Computed values

r2SCAN with spin–orbit coupling gives holes in Ba₃TiSn₂O₉ [#164] a Seebeck coefficient at 300 K and a carrier concentration of 1e+18 cm⁻³ of 736 uV/K, a Seebeck coefficient at 300 K and a carrier concentration of 1e+19 cm⁻³ of 538 uV/K, a Seebeck coefficient at 300 K and a carrier concentration of 1e+20 cm⁻³ of 341 uV/K and a Seebeck coefficient at 300 K and a carrier concentration of 1e+21 cm⁻³ of 154 uV/K.

HSE06 predicts that O vacancy in amorphous La2Si2O7 (mean over sites) (remark: this method missed its lab check; a learned potential made the glass) has a vertical charge transition level above the VBM, charge +1 to +2 of 1.06 eV, a +1 → +2 charge transition level below the conduction band bottom, atoms fixed in the relaxed structure of charge state +1 of 4.78 eV, a vertical charge transition level above the VBM, charge +1 to 0 of 4.79 eV, a +1 → 0 charge transition level below the conduction band bottom, atoms fixed in the relaxed structure of charge state +1 of 1.04 eV, a vertical charge transition level above the VBM, charge 0 to +1 of 0.79 eV and a 0 → +1 charge transition level below the conduction band bottom, atoms fixed in the relaxed structure of charge state 0 of 5.05 eV.

r2SCAN+rVV10 predicts that zircon-type HfSiO₄(101) covered by cubic ZnSe(110) has a work of separation of 0.626 J m⁻², a shortest distance across the interface of 1.97 Å and an interfacial dipole of 1.21 eV.

r²SCAN predicts that MgAl2GeN4 [I-42m] has an electron polaron coupling constant α of 0.688, a polaronic binding energy of a conduction electron of 72 meV, an electron effective mass including polaronic renormalisation of 0.38 m_e, a Fröhlich coupling constant α for holes of 1.94 and a hole-polaron binding energy Eb of 206 meV.

r²SCAN gives FeRh₄Zn₂Ge [#123] a mean atoms-in-molecules (AIM) charge on Fe of 0.76 e, a mean atoms-in-molecules (AIM) charge on Rh of -0.55 e, a mean atoms-in-molecules (AIM) charge on Zn of 0.48 e and a mean atoms-in-molecules (AIM) charge on Ge of 0.46 e.

HSE06 predicts that PbY3N2 [P63/mmc] has a computed Eg of 0.00 eV.

r2SCAN+DMFT at 600 K, paramagnetic predicts that CaNbO3 [Pnma] (double counting: following, kelvin: 600) has a charge gap of the paramagnetic DMFT solution of 0.0 eV, a DMFT mass enhancement of 1.35, a maximum persistent local magnetic moment along one axis in the paramagnetic state (DMFT) of 0.27 μB and a max. local √⟨m_z²⟩ (DMFT) of 1.48 μB.

r²SCAN predicts that CuAl₅Se₈ [#5] (at a temperature of 300 K) has a lattice thermal conductivity along the a axis within a single 100 nm grain of 2.8 W m⁻¹ K⁻¹, a lattice thermal conductivity along the b axis within a single 100 nm grain of 3.1 W m⁻¹ K⁻¹ and an intragranular κ_lat along the c axis (grain size 100 nm) of 2.8 W m⁻¹ K⁻¹.